DFT results

Sr6Cu(CN2)2N3 (space group P21/c), holes | HSE06 with spin–orbit coupling (remark: The holes are so heavy that they may hop rather than move in bands, which the calculation assumes) | S (600 K, doping 1e+18 cm⁻³): 791 μV/K | S (600 K, doping 1e+19 cm⁻³): 592 μV/K | S (600 K, doping 1e+20 cm⁻³): 393 μV/K | S (600 K, doping 1e+21 cm⁻³): 189 μV/K
Zn2AuGaTe4 (space group #121), temperature: 300 K | r2SCAN+rVV10 | wavenumber below which vibrational modes carry 50% of the heat current: 25 cm-1 | wavenumber below which vibrational modes carry 90% of the heat current: 77 cm-1
YTe3 (space group #63) | HSE | theoretical SOC-corrected band gap: 0.00 eV
TiNi3Al5 (space group #44) | SevenNet-l3i5 (machine-learned potential) | enthalpy of formation: -0.41 eV atom⁻¹
Cd2OS (space group #156), neutral missing Cd atom (next to 1 O), supercell size: 36 atoms | HISS | maximum local spin moment: 0.461 Bohr magnetons
Ni2CuTi5 (space group Imm2) | rMS-RPBEl (remark: doubtful: it includes the strain energy of another functional's geometry) | enthalpy of formation: -0.11 eV atom⁻¹
WReB4 (space group P-6m2), plane: (0 0 1), along: 1 0 0 | r²SCAN | theoretical shear strength of the (001) planes in the a direction: 41.8 GPa | critical shear strain γc at peak stress: 20 %
RbTlMoS4 (space group Cmcm) | r2SCAN+rVV10 | nearest-neighbour bond length d(Mo–S): 2.18 Å | nearest-neighbour bond length d(Tl–S): 3.12 Å | nearest-neighbour bond length d(Rb–S): 3.35 Å
AgPd3S4 (space group #84) | r²SCAN | C11: 136 GPa | C12: 79.2 GPa | C13: 74.4 GPa | C33: 185 GPa | C44: 16.8 GPa | C66: 35.6 GPa
MgNbF6 (space group #12), (11-1)-oriented surface, top layer half a plane of F, then F | r²SCAN | occupied surface-state level above the bulk VBM: 0.35 eV | direction-averaged surface stress (tensile positive): 0.0 N/m
Sc4Au3In (space group #166), pressurized to 1.5 GPa | PET-OMat-S (machine-learned potential) | lowest zone-center optical phonon frequency (negative if imaginary): 25.68 cm-1
CaNpS3 (space group Pnma) | r²SCAN | nearest-neighbour bond length d(Np–S): 2.71 Å | nearest-neighbour bond length d(Ca–S): 2.82 Å
strontium germanate (10-1)/calcium bromide (100) junction | r2SCAN+rVV10 | interface separation energy: 0.773 J/m^2 | minimum interfacial distance: 2.25 Å | interface dipole potential step ΔV: -1.72 eV
ZrAgAu (space group #187) | r²SCAN | bare intraband plasma frequency ħω_p: 5.32 eV | minimum unscreened plasma energy over polarizations: 4.84 eV | lowest plasmon frequency: 11.96 eV | −ε1/ε2 at 633 nm: 0.15 | solar energy absorption of an opaque layer: 39 % | VLT (10 nm film): 17 %
Ga2Al2Sb2O9 (space group Pbam) | r²SCAN | C11: 180 GPa | C12: 91.8 GPa | C13: 66.0 GPa | C22: 179 GPa | C23: 77.8 GPa | C33: 253 GPa
KZn4As3 (space group #166) | HSE | theoretical smallest direct band-gap energy Eg,dir: 0.68 eV | theoretical SOC-corrected band gap: 0.57 eV | theoretical minimum direct band gap with spin-orbit coupling: 0.57 eV
La2CrO6 (space group #15) | r²SCAN | hole effective mass along the b axis: 2.6 m₀ | hole effective mass at 3° from the c axis: 3.7 m₀ | mh at 3° to the (100) plane normal: 15 m₀
Fr3P2 (space group #15) | r2SCAN+rVV10 | volume magnetization μ0M: 0.059 T | spin polarization P at the Fermi energy: -100 %
Sr2TiO3F2 (space group #129), hole carriers | HSE06 with spin–orbit coupling | S (300 K, doping 1e+18 cm⁻³): 591 μV/K | S (300 K, doping 1e+19 cm⁻³): 392 μV/K | S (300 K, doping 1e+20 cm⁻³): 195 μV/K | S (300 K, doping 1e+21 cm⁻³): 36 μV/K
EuGd2O4 (space group #227) | r2SCAN+U | average spin moment per Eu atom including induced moments: 6.98 Bohr magnetons | average spin moment per Gd atom including induced moments: 6.99 Bohr magnetons
Ba2MnO4 (space group #139), Ba-site Cs, 1 out of 10 | HSE (remark: not the ground state) | average DOS within approximately ±0.4 eV of the Fermi level: 0.198 states/eV per atom | spin polarization near the Fermi level: 50.79 % | net spin magnetisation per cell: 14 Bohr magnetons | maximum local spin moment: 2.745 Bohr magnetons
GdCu2Sn2 (space group #129) | r²SCAN | magnitude of the Gd spin magnetic moment with spin-orbit coupling: 7.12 Bohr magnetons
Gd3BiO7 (space group #2) | r²SCAN | Curie–Weiss temperature: -18 K
A15 Ti3Ir | r²SCAN | average self-force constant of Ti: 113 N/m | average self-force constant of Ir: 156 N/m